- B1 lithium chloride: DFT-r2SCAN density 2.11 g/cm^3, E_compound − E_competing phases -2017 meV per atom, cohesive energy 3.51 eV per atom; vs experimental value: density 2.07 g/cm³ (cubic, 298 K), cohesive energy 689.66 kJ/mol (standard enthalpy of atomisation at 298 K)
- platinum(IV) sulfide (R3̄m), holes: HSE06 + spin-orbit coupling S (900 K, doping 1e+18 cm⁻³) 739 uV/K, S (900 K, doping 1e+19 cm⁻³) 546 uV/K, S (900 K, doping 1e+20 cm⁻³) 348 uV/K, S (900 K, doping 1e+21 cm⁻³) 149 uV/K